crystal  symmetry  case  functional  DOS near E_F (about ±0.2 eV) [states/eV per atom]  strain energy [meV atom⁻¹]  mean in-plane stress σ_∥ (positive = tensile) [GPa]
orthorhombic TiNb5NiPt  #25  +1.5% biaxial strain in the (100) plane, other dimensions held  r2SCAN meta-GGA  0.790  10.70  6.648